Simulation summary

Crystal & Space group & Case & Theory & Remark & Result \\
\hline
cesium praseodymium actinium selenide Cs$_3$PrAc$_2$Se$_6$ & C2/m & - & HSE & 4f levels left out & calculated least direct gap 3.17 eV; calculated band gap with spin-orbit coupling 2.83 eV; calculated least direct gap with spin-orbit coupling 3.03 eV \\
BaSO4 & Pnma & at 300 K & r²SCAN & - & cubic forces at classical thermal displacements percent of harmonic 13 \\
C$_{14}$H$_{10}$CuI$_2$O$_5$ & P$\bar{1}$ & - & r2SCAN+rVV10 & - & calculated band gap 1.59 eV \\
MgS (magnesium sulfide) & F$\bar{4}$3m & at 300 kelvin & r²SCAN & - & median free path (heat carriers) 65 nm; median speed (heat carriers) 3.6 km/s; median lifetime (heat carriers) 16 ps \\
YMgAg$_4$Al$_2$ intermetallic & R$\bar{3}$m & - & r²SCAN & - & unscreened plasma energy of free electrons 5.92 eV; lowest plasmon 11.63 eV; plasmonic quality −ε1/ε2 at 633 nm 0.92; sunlight absorbed by an opaque piece 32 %; daylight through a 10 nm film 39 %; width of hyperbolic range 0.00 eV \\
thulium cobalt carbide TmCoC$_2$ & Amm2 & - & r²SCAN & - & electrons per atom (filled shells, Tm 5d) 2.0; band centre from the Fermi level (filled shells, Tm 5d) -4.10 eV; electrons per atom (filled shells, Co 3d) 7.8; band centre from the Fermi level (filled shells, Co 3d) -1.91 eV; electrons per atom (filled shells, C 2p) 3.3; band centre from the Fermi level (filled shells, C 2p) -5.28 eV \\
cadmium selenide/Zn$_{0.1875}$Cd$_{0.8125}$Se$_{0.375}$Te$_{0.625}$ heterojunction grown on CdSe$_{0.875}$Te$_{0.125}$(001) & - & - & HSE06 + SOC & - & electron barrier from the first layer into the second 0.434 eV; hole barrier from the first layer into the second -0.600 eV; calculated first layer's gap 1.35 eV; calculated second layer's gap 1.18 eV \\
Sb$_2$Se$_2$Te & R3m & nitrogen on the tellurium site, under the most favorable growth conditions for the defect & r2SCAN+rVV10 with HSE06 band edges & - & formation energy with Fermi level at valence band top (charge 0) 2.84 eV; formation energy with Fermi level at valence band top (charge -1) 2.85 eV \\
Y5GaS9 & P-1 & - & r2SCAN+rVV10 & - & elastic constant (C44) 26.7 GPa; elastic constant (C55) 25.6 GPa; elastic constant (C66) 40.2 GPa; elastic constant (C14) -2.0 GPa; elastic constant (C15) 4.0 GPa; elastic constant (C16) -1.2 GPa \\
wurtzite aluminum nitride & - & pair made of zinc on the aluminum site and zinc on the aluminum site & r²SCAN & - & lowest energy found relative to the nearest pair (charge -2, 4.37 Å apart) -0.28 eV \\
Br$_6$Pb$_4$S & Cm & - & r2SCAN+rVV10 & - & energy above hull 23 meV/atom; cohesive energy 3.18 eV/atom; density 6.63 g/cm³; formation energy with spin-orbit coupling -0.867 eV/atom \\
mercury cadmium telluride HgCdTe$_2$ & Pnma & - & r2SCAN+rVV10 and r2SCAN & - & strongest infrared line 128 cm-1; strongest infrared line's intensity 163 km/mol; total infrared intensity 446 km/mol; highest polar longitudinal frequency 176 cm-1 \\
Mn3Pd7 & C2/m & (510) surface & PET-MAD, on structures that it relaxed and DFT didn't & on (510), with the saddle 0.16 eV below the gas & barrier to splitting gaseous CH4 by a learned potential, which relaxed the structures 0.00 eV \\
AcPdGa & P-6m2 & - & r²SCAN & - & field gradient Vzz (Ac) -17.2 ×10²¹ V/m²; field gradient's asymmetry (Ac) 0.00; field gradient Vzz (Pd) 14.1 ×10²¹ V/m²; field gradient's asymmetry (Pd) 0.00; quadrupole coupling size (Pd) 224 MHz; highest NQR line (Pd) 67.3 MHz \\
ordered In$_{0.25}$Al$_{0.75}$Sb$_{0.5}$As$_{0.5}$ & Cm & +1.6% biaxial strain in (010), no Poisson relaxation & PET-MAD-S 1.6+D3(BJ) (machine-learned potential) & - & lowest optical phonon at the zone centre (negative if imaginary) 44.20 cm⁻¹ \\
rubidium palladium sulfide Rb$_2$Pd$_3$S$_4$ & Fmmm & - & r²SCAN & - & calculated least direct gap 1.46 eV \\
molybdenum iron aluminum silicide MoFe$_3$Al$_6$Si$_2$ & P4/mmm & - & r²SCAN & - & largest atomic moment 1.24 μB; magnetisation 0.00 T; size of the spin polarisation at Fermi level 0.00 %; lead of parallel spins over the best other order -76 meV per magnetic atom \\
manganese hafnium sulfide MnHf$_4$S$_8$ & R$\bar{3}$m & - & r²SCAN & - & sizes of spin moments (with spin-orbit coupling, Mn) 4.26 μB \\
Au8Ga2Sn & C2/m & - & r²SCAN & - & interband ε2 (0.5 eV) 106; interband ε2 (0.75 eV) 72; interband ε2 (1 eV) 54; interband ε2 (1.25 eV) 40; interband ε2 (1.5 eV) 27; interband ε2 (2 eV) 17 \\
Ag$_2$GeSeTe & P2$_1$/m & - & GGA-PBEsol & - & volume 22.9 Å³/atom \\
ordered CaAu$_2$In$_{0.5}$Ga$_{1.5}$ & P$\bar{4}$m2 & - & r²SCAN & - & states at the Fermi level per eV per atom of its element (Ca 3d) 0.40; states at the Fermi level per eV per atom of its element (Au 5d) 0.10; states at the Fermi level per eV per atom of its element (In 5s) 0.054; states at the Fermi level per eV per atom of its element (In 5p) 0.44; states at the Fermi level per eV per atom of its element (Ga 4s) 0.057; states at the Fermi level per eV per atom of its element (Ga 4p) 0.54 \\
Ag$_3$As$_2$InO$_8$ & C2/m & p-type conduction & r2SCAN + SOC & The undoped crystal's own electrons and holes change the coefficient by 10 μV/K or more up to 10¹⁸ per cm³ at 600 K and up to 10¹⁹ at 900 K, and the second set's often at heavier doping and lower temperature too. Those values, of which some even have their sign reversed, hang on the gap, and on giving electrons and holes the same relaxation time. r2SCAN usually makes a gap too narrow. HSE06 gives these bands a gap of 2.00 eV & Seebeck coefficient at 600 K (doping 1e+18 per cm³) 682 μV/K; Seebeck coefficient at 600 K (doping 1e+19 per cm³) 580 μV/K; Seebeck coefficient at 600 K (doping 1e+20 per cm³) 383 μV/K; Seebeck coefficient at 600 K (doping 1e+21 per cm³) 184 μV/K \\
HfBeSi & P63/mmc & - & r2SCAN+rVV10 & - & net magnetic moment 0.00 μB/atom \\
rubidium neodymium dysprosium sulfide Rb$_3$NdDy$_2$S$_6$ & C2/m & - & r2SCAN+rVV10 & - & nearest neighbours (Dy–S) 2.77 Å; nearest neighbours (Nd–S) 2.84 Å; nearest neighbours (Rb–S) 3.27 Å \\